Computed values

r2SCAN+rVV10 run on CsSc(SH)₄ (I4̄, #82) finished: cell volume (20 atoms) = 413.6 Å³
r²SCAN run on corundum-type Ti₂O₃ (R3̄c, #167) finished: cell volume (hexagonal axes) = 309.3 Å³, number of atoms in the cell = 30, volume per atom = 10.31 Å³